* ScAl3N4 [Cm, no. 8], antisite Sc on the Al sublattice (ScAl), Wyckoff position 2a at (0.75, 0, 0.42), chemical potentials most favourable to the defect: r²SCAN with HSE06 band edges E_form at the VBM (q = -1) 5.60 eV, E_form at the VBM (q = -2) 11.22 eV
* scheelite SrWO4, La substitutional on Sr (LaSr): r²SCAN with HSE06 band edges (remark: further charges may be stable) ZPL position for hole capture by a center of charge 0 4.65 eV, Franck-Condon shift d_FC for capture of a hole by a center of charge 0 1.04 eV, average phonon energy for hole capture in charge state 0 82 meV, lower bound to the Huang-Rhys S factor for hole capture at a centre in charge state 0 12.7, classical barrier height E_b for nonradiative h⁺ capture at q = 0 3.15 eV, peak photon energy emitted if hole capture by the 0 charge state is radiative 3.62 eV
* SiO2(100) [I-42d] on a β-KBiS2(10-14) substrate: r²SCAN+rVV10 closest atomic contact across the interface 2.09 Å
* AgZn2AlTe4 [I-42m, no. 121], antisite Al on the Zn sublattice (AlZn): r²SCAN+rVV10 with HSE06 band edges (+1/-1) transition level above the valence band 1.93 eV, (+1/-1) transition level below the conduction band 0.15 eV
* HoGa6(100) surface [P4/nbm, no. 125]: r2SCAN meta-GGA surface energy per unit area 0.8 J m-2
* LiNiMnO4 [Imma]: r²SCAN+U d_NN(Mn–O) 1.90 Å, d_NN(Ni–O) 1.90 Å, d_NN(Li–O) 1.92 Å
* Cmc21 Gd3GaO6(110) on P63/m Ca5P3O12F(11-20): r²SCAN+rVV10 work of separation 1.56 J m-2, closest atomic contact across the interface 2.27 Å, interface dipole potential step ΔV 0.154 eV
* Ag2TeS3 [Cc, no. 9], valence-band holes: r²SCAN+SOC maximum S²σ/τ at 300 K 10 ×10¹⁰ W/(m K² s), maximum S²σ/τ at 600 K 21 ×10¹⁰ W/(m K² s), maximum S²σ/τ at 900 K 29 ×10¹⁰ W/(m K² s)
* TaNbMn2 [P4/mmm, no. 123]: r2SCAN meta-GGA density of states at the Fermi level 0.27 per eV per atom
* LaYRu2Ge2Si4 [Amm2, no. 38]: rev-vdW-DF2 electronic density of states near the Fermi level (within about 0.4 eV) 0.373 states/eV per atom
* amorphous Al0.7Si0.3O1.2N0.3 deposited on GaN: dielectric-dependent PBE0 (remark: a learned potential made the glass) calculated insulator band gap 6.468 eV
* Cs3CaGe2Br9 [P-3m1, no. 164]: r²SCAN+rVV10 absolute value of eQV_zz/h at the germanium nucleus 0.687 MHz, highest nuclear quadrupole resonance frequency of germanium 0.115 MHz
* WGe2 [I4/mmm, no. 139], under uniaxial strain of +0.75% in the [100] direction: r²SCAN+SOC electronic density of states near the Fermi level (within about 0.2 eV) 0.212 states/eV per atom, average Fermi velocity 4.460 10⁵ m/s, E_strain 0.758 meV per atom, tension-positive uniaxial stress 2.196 GPa
* MnPtS4 [C2/m, no. 12]: r²SCAN+rVV10 C46 -22.8 GPa
* CoB [Cmcm]: HSE06 hybrid DFT (remark: without LO-TO splitting) highest optical phonon frequency at Γ 727 1/cm
* (S8)3(AsI3) [R3m, no. 160]: r²SCAN+rVV10 shifted to the HSE06 gap refractive index perpendicular to the c axis at 589 nm 2.62, n_c(589 nm) 2.08 [measured: refractive index = 2.3036 (at 589 nm, in the basal plane), refractive index = 1.8636 (at 589 nm, along c)]